1. MoWLu2 in P4mm, No. 99: r²SCAN volume of the conventional unit cell 86.23 Å³, number of formula units Z 1